Calculated properties

Q: What does r2SCAN give for NiMn5S8 (F-43m)?
A: The unscreened Drude plasma frequency ħω_p is 1.96 eV, the lowest plasmon energy is 20.42 eV, the solar absorptance α_s (opaque) is 61 %, the T_vis of a 10 nm film is 44 % and the average interband ε₂ between 800 and 2500 nm is 16.

Q: What does r2SCAN give for SnV4O12 (C2, #5)?
A: The 2p orbital population per O atom (occupied states) is 4.7 and the centre of gravity of the occupied O 2p states with respect to the top of the valence band is -2.14 eV.

Q: What does r2SCAN give for ErBe13 (Fm-3c, #226) (remark: 4f moments left out)?
A: The net magnetic moment μ is 0.00 Bohr magnetons per atom.

Task: estimate the r2SCAN+rVV10 result for ordered BaTe0.75S0.25 (Pmmm, #47).
Answer: E_f -2.16 eV atom⁻¹

Task: estimate the r2SCAN result for ScZr (Cmcm).
Answer: average Bader volume of Sc 15.3 Å3 and average Bader volume of Zr 32.4 Å3

Task: estimate the GFN1-xTB (tight binding) result for 1T-NbS2 (+2.4% [1-100] uniaxial strain, lateral dimensions fixed).
Answer: density of states within about 0.2 eV of the Fermi energy 1.155 states/eV per atom, mean Fermi speed 1.958 10⁵ m/s, strain energy 3.163 meV atom⁻¹ and σ_uniaxial (tensile > 0) 2.457 GPa

Task: estimate the r2SCAN result for NaBiZn2F8 (Cmmm, #65).
Answer: 2p orbital population per F atom (occupied states) 5.7 and centre of gravity of the occupied F 2p states with respect to the top of the valence band -3.04 eV

Task: estimate the MACE-MPA-0 (machine-learned potential) result for CdP2 (P63/mmc, #194) (remark: doubtful: it relaxed to a cell whose proportions differ from the given one's by over 8%).
Answer: wavenumber of the lowest-lying optical phonon at the Brillouin zone centre (negative if imaginary) 17.40 cm⁻¹